At the GGA-PBEsol level, Al₄PAs₃ [P4̄m2, No. 115] shows an elastic constant C13 of 57.33 GPa, an elastic constant C33 of 112.1 GPa, an elastic constant C44 of 53.05 GPa, a Poisson's ratio (Hill average) of 0.271, a Vickers hardness (empirical estimate) of 6.178 GPa and a longitudinal speed of sound in a polycrystal of 6.203 km/s.